CaAgSnTe3 (P21/m) by r²SCAN+rVV10 => energy above hull 111 meV/atom, cohesive energy 3.40 eV/atom, states at Fermi level 0.44 per eV per atom, unenhanced Sommerfeld coefficient 6.18 mJ/(mol K²), density 6.12 g/cm³, formation energy with spin-orbit coupling -0.664 eV/atom
scandium silver sulfide ScAgS2 (P-421m) by DFT (r2SCAN) => lowest optical phonon at the zone centre (negative if imaginary) 42.62 cm⁻¹, mean linear thermal expansion coefficient at 300 K 15.03 10⁻⁶/K, thermal expansion coefficient across the c axis at 300 K 27.04 10⁻⁶/K, thermal expansion coefficient along the c axis at 300 K -8.996 10⁻⁶/K, mean Grüneisen parameter at 300 K 1.764, heat capacity at constant pressure at 300 K 94.72 J/(mol K)
Ba2IrZn3Sn4 intermetallic (P-4m2) by DFT (r2SCAN) => energy above hull 121 meV/atom, cohesive energy 3.27 eV/atom, states at Fermi level 0.52 per eV per atom, unenhanced Sommerfeld coefficient 12.2 mJ/(mol K²), density 7.55 g/cm³, formation energy with spin-orbit coupling -0.403 eV/atom
Sc8PdZn2 intermetallic (C2/m) by DFT (r2SCAN) => energy above hull 65 meV/atom, cohesive energy 3.85 eV/atom, states at Fermi level 0.84 per eV per atom, unenhanced Sommerfeld coefficient 21.7 mJ/(mol K²), density 4.24 g/cm³
CrB-type NiB, -4.5% uniaxial strain along [010] by PBEsol+DMFT => electronic heat capacity coefficient γ 1.480 mJ/(mol K²)
CsNbF6 (R-3) by DFT (r2SCAN) => isochoric heat capacity (50 K) 69.6 J/(mol K), isochoric heat capacity (100 K) 108.8 J/(mol K), isochoric heat capacity (200 K) 148.0 J/(mol K), isochoric heat capacity (298 K) 168.0 J/(mol K), isochoric heat capacity (600 K) 189.6 J/(mol K), isochoric heat capacity (1000 K) 196.0 J/(mol K)
Fe3Pt intermetallic (P63/mmc) by PBEsol+DMFT => electronic heat capacity coefficient γ 72.68 mJ/(mol K²)
Ba2Ca(BO3)2 (C2/m) by DFT (r2SCAN) => vibrational entropy (50 K) 21 J/(mol K), vibrational entropy (100 K) 69 J/(mol K), vibrational entropy (200 K) 160 J/(mol K), vibrational entropy (298 K) 230 J/(mol K), vibrational entropy (600 K) 382 J/(mol K), vibrational entropy (1000 K) 510 J/(mol K)
magnesium titanium hydride Mg7TiH16 (Fm-3m) by DFT (r2SCAN) => energy above hull 82 meV/atom, cohesive energy 2.47 eV/atom, states at Fermi level 0.03 per eV per atom, unenhanced Sommerfeld coefficient 1.9 mJ/(mol K²), density 1.90 g/cm³
lanthanum magnesium rhodium phosphide La2MgRh4P3 (P-4m2) by DFT (r2SCAN) => energy above hull 57 meV/atom, cohesive energy 5.26 eV/atom, states at Fermi level 0.43 per eV per atom, unenhanced Sommerfeld coefficient 10.2 mJ/(mol K²), density 7.72 g/cm³
C4H12Br4CuN2 (C2/c), at 9 GPa by PBEsol+DMFT => electronic heat capacity coefficient γ 23.28 mJ/(mol K²)
Ca2Au3Zn intermetallic (Cm) by DFT (r2SCAN) => energy above hull 0.0 meV/atom, cohesive energy 3.38 eV/atom, states at Fermi level 0.41 per eV per atom, unenhanced Sommerfeld coefficient 5.76 mJ/(mol K²), density 9.39 g/cm³, formation energy with spin-orbit coupling -0.733 eV/atom
ScVB4 (P6/mmm) by DFT (PBEsol) => entropy at 298.15 K 60.00 J/(mol K)
TiO(IO3)2 (Cmc21) by r²SCAN+rVV10 => vibrational entropy (50 K) 19 J/(mol K), vibrational entropy (100 K) 60 J/(mol K), vibrational entropy (200 K) 142 J/(mol K), vibrational entropy (298 K) 211 J/(mol K), vibrational entropy (600 K) 359 J/(mol K), vibrational entropy (1000 K) 480 J/(mol K)
cerium nickel phosphide CeNi2P2 (I4/mmm) by DFT (r2SCAN) => energy above hull 35 meV/atom, cohesive energy 5.08 eV/atom, states at Fermi level 0.46 per eV per atom, unenhanced Sommerfeld coefficient 5.45 mJ/(mol K²), density 7.18 g/cm³
FeSn by DFT (r2SCAN) => volume change on forming from the elements -6.70 %, heat of formation 1.18 kJ/mol, energy above competing phases 1.18 kJ/mol